Ba₄F₁₄Zn₃ [P6̄2m] | r²SCAN shifted to the HSE06 gap | onset of direct absorption at 1 per μm: 7.98 eV | theoretical onset above band gap: 0.55 eV | onset of direct absorption at 10 per μm: 8.70 eV | direct absorption at 589 nm: 0.00 per μm | efficiency of an ideal solar cell 0.5 μm thick by direct absorption: 0.0 %
AgBiF₆Li₂ [R3] | r²SCAN shifted to the HSE06 gap + spin-orbit coupling | onset of direct absorption at 1 per μm: 4.83 eV | theoretical onset above band gap: 0.12 eV | onset of direct absorption at 10 per μm: 6.15 eV | direct absorption at 589 nm: 0.00 per μm | efficiency of an ideal solar cell 0.5 μm thick by direct absorption: 0.0 %
Br₄FeKRb [P1̄] | r²SCAN+U+rVV10 shifted to the HSE06 gap | onset of direct absorption at 1 per μm: 3.86 eV | theoretical onset above band gap: 0.25 eV | onset of direct absorption at 10 per μm: 4.92 eV | direct absorption at 589 nm: 0.00 per μm | efficiency of an ideal solar cell 0.5 μm thick by direct absorption: 0.2 %
CH₁₀BN₃ [I4₁/amd] | r²SCAN+rVV10 shifted to the HSE06 gap | onset of direct absorption at 1 per μm: 7.10 eV | theoretical onset above band gap: 0.29 eV | onset of direct absorption at 10 per μm: 7.15 eV | direct absorption at 589 nm: 0.00 per μm | efficiency of an ideal solar cell 0.5 μm thick by direct absorption: 0.0 %
Ac(HF)(BF4)2F [P21/m] | r²SCAN shifted to the HSE06 gap | onset of direct absorption at 1 per μm: 10.53 eV | theoretical onset above band gap: 0.48 eV | onset of direct absorption at 10 per μm: 11.37 eV | direct absorption at 589 nm: 0.00 per μm | efficiency of an ideal solar cell 0.5 μm thick by direct absorption: 0.0 %
Hf2ON2 [P1] | r²SCAN shifted to the HSE06 gap | onset of direct absorption at 1 per μm: 3.60 eV | theoretical onset above band gap: 0.57 eV | onset of direct absorption at 10 per μm: 4.16 eV | direct absorption at 589 nm: 0.00 per μm | efficiency of an ideal solar cell 0.5 μm thick by direct absorption: 1.3 %
Cl₆ThTl₂ [P2₁/c] | r²SCAN shifted to the HSE06 gap + spin-orbit coupling | onset of direct absorption at 1 per μm: 5.11 eV | theoretical onset above band gap: 0.10 eV | onset of direct absorption at 10 per μm: 5.23 eV | direct absorption at 589 nm: 0.00 per μm | efficiency of an ideal solar cell 0.5 μm thick by direct absorption: 0.0 %
CaMgSe₂ [R3m] | r²SCAN shifted to the HSE06 gap | onset of direct absorption at 1 per μm: 3.43 eV | theoretical onset above band gap: 0.38 eV | onset of direct absorption at 10 per μm: 3.56 eV | direct absorption at 589 nm: 0.00 per μm | efficiency of an ideal solar cell 0.5 μm thick by direct absorption: 1.4 %
B₂CaO₆Th [R3̄] | r²SCAN shifted to the HSE06 gap | onset of direct absorption at 1 per μm: 6.97 eV | theoretical onset above band gap: 0.16 eV | onset of direct absorption at 10 per μm: 7.23 eV | direct absorption at 589 nm: 0.00 per μm | efficiency of an ideal solar cell 0.5 μm thick by direct absorption: 0.0 %
C₇H₅I₂O₂Re [C2/m] | r²SCAN+rVV10 shifted to the HSE06 gap | onset of direct absorption at 1 per μm: 3.15 eV | theoretical onset above band gap: 0.26 eV | onset of direct absorption at 10 per μm: 3.34 eV | direct absorption at 589 nm: 0.00 per μm | efficiency of an ideal solar cell 0.5 μm thick by direct absorption: 3.6 %
AlBiBr₆ [P1̄] | r²SCAN shifted to the HSE06 gap + spin-orbit coupling | onset of direct absorption at 1 per μm: 2.90 eV | theoretical onset above band gap: 0.06 eV | onset of direct absorption at 10 per μm: 3.18 eV | direct absorption at 589 nm: 0.00 per μm | efficiency of an ideal solar cell 0.5 μm thick by direct absorption: 5.8 %
F₂O₃TeZn₂ [Pnma] | r²SCAN shifted to the HSE06 gap | onset of direct absorption at 1 per μm: 5.41 eV | theoretical onset above band gap: 0.00 eV | onset of direct absorption at 10 per μm: 5.83 eV | direct absorption at 589 nm: 0.00 per μm | efficiency of an ideal solar cell 0.5 μm thick by direct absorption: 0.0 %
CoFeCrO4 [Imma] | r²SCAN+U shifted to the HSE06 gap | onset of direct absorption at 1 per μm: 2.91 eV | theoretical onset above band gap: 0.24 eV | onset of direct absorption at 10 per μm: 3.26 eV | direct absorption at 589 nm: 0.00 per μm | efficiency of an ideal solar cell 0.5 μm thick by direct absorption: 5.2 %
C₁₃H₁₄CdCl₂N₂ [P2/c] | r²SCAN+rVV10 shifted to the HSE06 gap | onset of direct absorption at 1 per μm: 4.19 eV | theoretical onset above band gap: 0.36 eV | onset of direct absorption at 10 per μm: 4.30 eV | direct absorption at 589 nm: 0.00 per μm | efficiency of an ideal solar cell 0.5 μm thick by direct absorption: 0.0 %
C₂₆H₃₆N₄O₆ [P1̄] | r²SCAN+rVV10 shifted to the HSE06 gap | onset of direct absorption at 1 per μm: 4.86 eV | theoretical onset above band gap: 0.06 eV | onset of direct absorption at 10 per μm: 5.03 eV | direct absorption at 589 nm: 0.00 per μm | efficiency of an ideal solar cell 0.5 μm thick by direct absorption: 0.0 %
CuMoO3F2 [P21/m] | r²SCAN shifted to the HSE06 gap | onset of direct absorption at 1 per μm: 4.33 eV | theoretical onset above band gap: 0.21 eV | onset of direct absorption at 10 per μm: 4.65 eV | direct absorption at 589 nm: 0.00 per μm | efficiency of an ideal solar cell 0.5 μm thick by direct absorption: 0.0 %
C2HK5N4 [P4/ncc] | r²SCAN+rVV10 shifted to the HSE06 gap | onset of direct absorption at 1 per μm: 5.39 eV | theoretical onset above band gap: 0.11 eV | onset of direct absorption at 10 per μm: 5.76 eV | direct absorption at 589 nm: 0.00 per μm | efficiency of an ideal solar cell 0.5 μm thick by direct absorption: 0.0 %
AgBaF₄ [I4/mcm] | r²SCAN shifted to the HSE06 gap | onset of direct absorption at 1 per μm: 3.17 eV | theoretical onset above band gap: 0.10 eV | onset of direct absorption at 10 per μm: 3.17 eV | direct absorption at 589 nm: 0.00 per μm | efficiency of an ideal solar cell 0.5 μm thick by direct absorption: 0.5 %
Ag₂Br₇RbZn₂ [R32] | r²SCAN+rVV10 shifted to the HSE06 gap | onset of direct absorption at 1 per μm: 4.01 eV | theoretical onset above band gap: 0.03 eV | onset of direct absorption at 10 per μm: 4.91 eV | direct absorption at 589 nm: 0.00 per μm | efficiency of an ideal solar cell 0.5 μm thick by direct absorption: 0.0 %
RbYMnSe3 [Cmcm] | r²SCAN+rVV10 shifted to the HSE06 gap | onset of direct absorption at 1 per μm: 3.18 eV | theoretical onset above band gap: 0.23 eV | onset of direct absorption at 10 per μm: 3.33 eV | direct absorption at 589 nm: 0.00 per μm | efficiency of an ideal solar cell 0.5 μm thick by direct absorption: 3.0 %
MgO₆PtTe [P3̄1c] | r²SCAN shifted to the HSE06 gap | onset of direct absorption at 1 per μm: 4.24 eV | theoretical onset above band gap: 0.25 eV | onset of direct absorption at 10 per μm: 4.62 eV | direct absorption at 589 nm: 0.00 per μm | efficiency of an ideal solar cell 0.5 μm thick by direct absorption: 0.0 %
Ge2SiS6 [Ibam] | r²SCAN shifted to the HSE06 gap | onset of direct absorption at 1 per μm: 3.12 eV | theoretical onset above band gap: 0.40 eV | onset of direct absorption at 10 per μm: 3.72 eV | direct absorption at 589 nm: 0.00 per μm | efficiency of an ideal solar cell 0.5 μm thick by direct absorption: 2.9 %
LaCm(PO4)2 [I-4m2] | r²SCAN shifted to the HSE06 gap | onset of direct absorption at 1 per μm: 7.08 eV | theoretical onset above band gap: 0.18 eV | onset of direct absorption at 10 per μm: 7.26 eV | direct absorption at 589 nm: 0.00 per μm | efficiency of an ideal solar cell 0.5 μm thick by direct absorption: 0.0 %
C₁₂H₁₂ClCuN₄O₄S₄ [P1̄] | r²SCAN+rVV10 shifted to the HSE06 gap | onset of direct absorption at 1 per μm: 3.23 eV | theoretical onset above band gap: 0.04 eV | onset of direct absorption at 10 per μm: 3.27 eV | direct absorption at 589 nm: 0.00 per μm | efficiency of an ideal solar cell 0.5 μm thick by direct absorption: 2.6 %